Computed values

Calculations on Pt2SSe2Te [Cm] with DFT (PBEsol) yield a volume of the unit cell of 247.0 Å³, a number of formula units Z of 2 and a volume per atom of 20.58 Å³.
Calculations on YCl3 [C2/m] with revPBE+D3 yield a volume of the unit cell (16 atoms) of 473.3 Å³.
Calculations on copper(II) sulphide [P4₂/mmc, #131] with MACE-MPA-0 (machine-learned potential) yield a volume of the unit cell (4 atoms) of 72.10 Å³ and a volume per atom of 18.03 Å³.
Calculations on Cd₂Zn₂TeSe₃ [R3m, #160] with DFT (PBEsol) yield a volume of the unit cell (hexagonal axes) of 640.2 Å³ and a number of formula units Z of 3.
With rVV10, we obtain for C15 ScAl₂ [Fd3̄m, #227] a volume of the unit cell (24 atoms) of 432.7 Å³.
With DFT (r2SCAN), we obtain for Zr8Re [C2/m] a volume of the unit cell (Z = 2) of 399.8 Å³ and a volume per atom of 22.21 Å³.
With DFT (r2SCAN), we obtain for cobalt(III) phosphate [Cmcm, #63] a volume of the unit cell (24 atoms) of 254.9 Å³ and a volume per atom of 10.62 Å³.
With DFT (PBE), we obtain for ZrC₂O₆ [C222, #21] a volume of the unit cell (Z = 2) of 227.9 Å³ and a volume per atom of 12.66 Å³.
Calculations on CuPt-ordered Ga₂PAs with PET-OMat-S (machine-learned potential) yield a volume of the unit cell (hexagonal axes, 12 atoms) of 267.6 Å³.
Calculations on Sc₂RuGe₂ [P4/mbm, #127] with DFT (r2SCAN) yield a volume of the unit cell of 172.4 Å³ and a number of formula units Z of 2.
Calculations on YAl₄N₅ [C2/m, #12] with DFT (PBEsol) yield a volume of the unit cell (20 atoms) of 193.6 Å³ and a volume per atom of 9.681 Å³.
Calculations on AgH4MoNO4 [I-4] with PET-OMAD-S+D3(BJ) (machine-learned potential) yield a volume of the unit cell (Z = 2) of 266.7 Å³.
With AM05, we obtain for Zr₂GeTiO₈ [I4̄, #82] a volume of the unit cell of 252.6 Å³, a number of formula units Z of 2 and a volume per atom of 10.53 Å³.
With optB88-vdW, we obtain for MgGeSe₂ [R3̄m, #166] a volume of the unit cell (hexagonal axes, Z = 3) of 272.4 Å³.
With SevenNet-l3i5 (machine-learned potential), we obtain for Ag₄In₃Sn₂Sb [P3m1, #156] a volume of the unit cell (Z = 1) of 249.8 Å³.
With PET-OMat-S (machine-learned potential), we obtain for Nb₂WVO₈ [C2/m, #12] (remark: not the ground state; doubtful: it relaxed to a cell whose proportions differ from the given one's by over 8%) a volume of the unit cell of 288.0 Å³ and a number of formula units Z of 2.